Computed values

## ZrSiO$_4$ (space group I4$_1$/amd, tetragonal)
PBEsol results
unit cell volume: 261.6 Å³
number of atoms in the cell: 24

## Au2AgIn2 (space group Pmmn)
r2SCAN results
unit cell volume (Z = 2): 211.6 Å³